Computed values

We ran r2SCAN, from the Fermi surface on B2CN [Amm2] and found that its ⟨ħω_p⟩ is 4.93 eV.

We ran r2SCAN, from the Fermi surface on the lithium aluminum boride LiAlB₄ [P6/mmm] and found that its ⟨ħω_p⟩ is 6.62 eV.

When η-CNi₃W₃ is calculated with r2SCAN, from the Fermi surface, the ⟨ħω_p⟩ is 1.91 eV.